Computed values

compound & method & remark & refractive index at a wavelength of 1550 nm \\
\hline
a-Sb$_{50}$Te$_{50}$ & r2SCAN with HSE06's shift & a learned potential made the glass & 5.247 \\
a-Te$_{55}$Se$_{38}$Ge$_{7}$ & r2SCAN with HSE06's shift & a learned potential made the glass & 4.293 \\
amorphous Si26Ge12S53Te9 & r2SCAN with HSE06's shift & a learned potential made the glass & 2.194 \\
a-Se$_{53}$Ge$_{22}$As$_{14}$Te$_{11}$ & r2SCAN with HSE06's shift & a learned potential made the glass & 2.718 \\
a-Se$_{41}$Si$_{33}$Ge$_{26}$ & r2SCAN with HSE06's shift & a learned potential made the glass & 3.104 \\
a-As$_{30}$S$_{27}$Se$_{27}$Si$_{16}$ & r2SCAN with HSE06's shift & a learned potential made the glass & 2.377 \\
amorphous Ge40Te39S21 & r2SCAN with HSE06's shift & a learned potential made the glass & 3.955 \\
a-Sb$_{55}$Te$_{40}$S$_{5}$ & r2SCAN with HSE06's shift & a learned potential made the glass & 5.297 \\
a-S$_{83}$Se$_{9}$As$_{8}$ & r2SCAN with HSE06's shift & a learned potential made the glass & 2.197 \\
a-Se$_{53}$Ge$_{28}$S$_{19}$ & r2SCAN with HSE06's shift & a learned potential made the glass & 2.325 \\
a-Se$_{44}$Ga$_{28}$Si$_{20}$Ge$_{8}$ & r2SCAN with HSE06's shift & a learned potential made the glass & 2.975 \\
a-Ge$_{36}$Sb$_{34}$Te$_{30}$ & r2SCAN with HSE06's shift & a learned potential made the glass & 5.350 \\
a-Te$_{78}$Se$_{14}$Ge$_{8}$ & r2SCAN with HSE06's shift & a learned potential made the glass & 4.544 \\
a-Se$_{53}$As$_{36}$Ge$_{11}$ & r2SCAN with HSE06's shift & a learned potential made the glass & 2.838 \\
a-Te$_{46}$Se$_{28}$Ge$_{15}$Sb$_{11}$ & r2SCAN with HSE06's shift & a learned potential made the glass & 3.729 \\
a-Te$_{39}$Se$_{37}$Sb$_{24}$ & r2SCAN with HSE06's shift & a learned potential made the glass & 4.324 \\
a-Te$_{35}$Sb$_{33}$Si$_{32}$ & r2SCAN with HSE06's shift & a learned potential made the glass & 4.442 \\